CrF4 in P21/c
functional: r²SCAN+U+rVV10
hole mass within layers: 14 m_e
hole density of states mass: 16 m_e
effective density of valence states at 300 K: 1.5e+21 per cm³
distance to the next valence band of its spin: 0.00 eV
distance to the valence top of the other spin: 1.65 eV